HSE06+SOC predicts that the CdxZn1−xO (x = 0.25)/zinc oxide heterojunction, coherently strained to (0001)-oriented ZnO (remark: this method failed a lab check: barrier for holes) has a hole barrier from Cd0.25Zn0.75O into ZnO of 0.061 eV. a dielectric-dependent hybrid+SOC gives PbGeO3/NaTaO3 on PbGeO3(001) a hole barrier from PbGeO3 into NaTaO3 of 1.224 eV, a calculated energy gap of PbGeO3 of 0.824 eV and a calculated energy gap of NaTaO3 of 4.484 eV. a dielectric-dependent hybrid+SOC gives the Sr0.5Pb0.5Zr0.75Ti0.25O3/BaxPb1−xSnO3 (x = 0.5) heterojunction, coherently strained to (001)-oriented Sr0.5Pb0.5Zr0.75Ti0.25O3 a hole barrier from Sr0.5Pb0.5Zr0.75Ti0.25O3 into Ba0.5Pb0.5SnO3 of 0.945 eV, a calculated energy gap of Sr0.5Pb0.5Zr0.75Ti0.25O3 of 3.391 eV and a calculated energy gap of Ba0.5Pb0.5SnO3 of 3.054 eV. HSE06+SOC predicts that the Hg0.25Zn0.75S0.6875Se0.1875Te0.125/germanium heterojunction, coherently strained to (110)-oriented Ge has a hole barrier from Hg0.25Zn0.75S0.6875Se0.1875Te0.125 into Ge of -1.228 eV, a calculated energy gap of Hg0.25Zn0.75S0.6875Se0.1875Te0.125 of 1.704 eV and a calculated energy gap of Ge of 0.716 eV. HSE06+SOC gives the gallium nitride/AlxGa1−xN (x = 0.8125) heterojunction, coherently strained to (0001)-oriented GaN (remark: this method failed a lab check: barrier for holes) a hole barrier from GaN into Al0.8125Ga0.1875N of 0.426 eV. a dielectric-dependent hybrid+SOC predicts that the PbHfxTi1−xO3 (x = 0.75)/SrxPb1−xSnO3 (x = 0.5) heterojunction, coherently strained to (001)-oriented PbHf0.75Ti0.25O3 has a hole barrier from PbHf0.75Ti0.25O3 into Sr0.5Pb0.5SnO3 of 0.425 eV, a calculated energy gap of PbHf0.75Ti0.25O3 of 3.374 eV and a calculated energy gap of Sr0.5Pb0.5SnO3 of 3.276 eV. a dielectric-dependent hybrid+SOC predicts that the KxAg1−xNbO3 (x = 0.5)/KxAg1−xTaO3 (x = 0.5) heterojunction, coherently strained to (001)-oriented AgNbO3 has a hole barrier from K0.5Ag0.5NbO3 into K0.5Ag0.5TaO3 of 0.244 eV, a calculated energy gap of K0.5Ag0.5NbO3 of 2.68 eV and a calculated energy gap of K0.5Ag0.5TaO3 of 3.59 eV. a dielectric-dependent hybrid+SOC gives K0.5Ag0.5NbO3/NaTa0.25Nb0.75O3 on SrTiO3(001) a hole barrier from K0.5Ag0.5NbO3 into NaTa0.25Nb0.75O3 of 0.660 eV, a calculated energy gap of K0.5Ag0.5NbO3 of 2.59 eV and a calculated energy gap of NaTa0.25Nb0.75O3 of 3.61 eV. a dielectric-dependent hybrid+SOC predicts that the CaHfxTi1−xO3 (x = 0.5)/YAlxLu1−xO3 (x = 0.5) heterojunction, coherently strained to (001)-oriented SrTiO3 has a hole barrier from CaHf0.5Ti0.5O3 into YAl0.5Lu0.5O3 of -0.429 eV, a calculated energy gap of CaHf0.5Ti0.5O3 of 4.915 eV and a calculated energy gap of YAl0.5Lu0.5O3 of 7.161 eV. HSE06+SOC gives In0.25Ga0.75N/In0.25Al0.75N on In0.3125Ga0.6875N(0001) (remark: this method failed a lab check: barrier for holes) a hole barrier from In0.25Ga0.75N into In0.25Al0.75N of 0.376 eV. HSE06+SOC predicts that the gallium antimonide/AlAs0.125P0.25Sb0.625 heterojunction, coherently strained to (001)-oriented GaSb has a hole barrier from GaSb into AlAs0.125P0.25Sb0.625 of 0.572 eV, a calculated energy gap of GaSb of 0.589 eV and a calculated energy gap of AlAs0.125P0.25Sb0.625 of 1.170 eV. HSE06+SOC gives the GaAs1−xPx (x = 0.1875)/ZnxMg1−xS (x = 0.1875) heterojunction, coherently strained to (110)-oriented Ge a hole barrier from GaAs0.8125P0.1875 into Zn0.1875Mg0.8125S of 2.312 eV, a calculated energy gap of GaAs0.8125P0.1875 of 1.440 eV and a calculated energy gap of Zn0.1875Mg0.8125S of 4.110 eV. HSE06+SOC predicts that the germanium/In0.0625Ga0.9375As0.875Sb0.125 heterojunction, coherently strained to (110)-oriented GaAs has a hole barrier from Ge into In0.0625Ga0.9375As0.875Sb0.125 of 0.334 eV, a calculated energy gap of Ge of 0.711 eV and a calculated energy gap of In0.0625Ga0.9375As0.875Sb0.125 of 0.991 eV. a dielectric-dependent hybrid+SOC predicts that the BaxSr1−xZrO3 (x = 0.5)/BaHfxSn1−xO3 (x = 0.75) heterojunction, coherently strained to (001)-oriented BaHf0.75Sn0.25O3 has a hole barrier from Ba0.5Sr0.5ZrO3 into BaHf0.75Sn0.25O3 of -0.004 eV, a calculated energy gap of Ba0.5Sr0.5ZrO3 of 5.494 eV and a calculated energy gap of BaHf0.75Sn0.25O3 of 5.987 eV. HSE06+SOC predicts that the AlAs1−xPx (x = 0.0625)/InxAl1−xP (x = 0.4375) heterojunction, coherently strained to (001)-oriented AlAs0.9375P0.0625 has a hole barrier from AlAs0.9375P0.0625 into In0.4375Al0.5625P of 0.220 eV and a calculated energy gap of AlAs0.9375P0.0625 of 1.988 eV. HSE06+SOC gives the InAs1−xPx (x = 0.6875)/zinc telluride heterojunction, coherently strained to (110)-oriented InAs a hole barrier from InAs0.3125P0.6875 into ZnTe of -0.0799 eV, a calculated energy gap of InAs0.3125P0.6875 of 0.671 eV and a calculated energy gap of ZnTe of 1.99 eV. HSE06+SOC predicts that GaAs0.625P0.375/In0.25Al0.375Ga0.375As0.375P0.625 on GaAs(001) has a hole barrier from GaAs0.625P0.375 into In0.25Al0.375Ga0.375As0.375P0.625 of 0.370 eV, a calculated energy gap of GaAs0.625P0.375 of 1.605 eV and a calculated energy gap of In0.25Al0.375Ga0.375As0.375P0.625 of 2.003 eV. HSE06+SOC predicts that the ZnSe1−xTex (x = 0.3125)/InxGa1−xP (x = 0.5) heterojunction, coherently strained to (110)-oriented In0.625Ga0.375P has a hole barrier from ZnSe0.6875Te0.3125 into In0.5Ga0.5P of 0.0190 eV, a calculated energy gap of ZnSe0.6875Te0.3125 of 1.88 eV and a calculated energy gap of In0.5Ga0.5P of 1.78 eV.